Calculated properties

Cu1 Ge1 La3 Se7 (space group P63); HSEsol; unit cell volume 598.6 Å³; number of atoms in the cell 24; volume per atom 24.94 Å³
Ga8Al2N4As5P (space group Pm); DFT (PBEsol); unit cell volume 352.4 Å³; number of atoms in the cell 20
Fe1 Si2 (space group Cmce); r2SCAN+D3; volume of the conventional unit cell 577.9 Å³; number of atoms in the cell 48; volume per atom 12.04 Å³
Al4 Fe1 Gd1 (space group Pmma); r2SCAN meta-GGA; volume of the unit cell 207.1 Å³; number of formula units Z 2